DFT results

[PBE+D3(BJ)] rhombohedral S1 Sb2 Se1 Te1 (space group R3m), atomically thin sheet, 2 layers: cleavage energy Ecl = 0.52 J m⁻²
[r2SCAN] tetragonal Li1 N2 V1 (space group P4/nmm): density = 3.26 g/cm³, cohesive energy (E_coh) = 4.97 eV atom⁻¹, DOS at the Fermi level = 0.008 per eV per atom